{"compound": "PaHSe", "space_group": "P-6m2", "method": "DFT (r2SCAN)", "unit cell volume (3 atoms) [Å³]": 53.19, "volume per atom [Å³]": 17.73}
{"compound": "Sc2Bi", "space_group": "P4/nmm", "method": "DFT (PBEsol)", "unit cell volume (Z = 2) [Å³]": 142.4}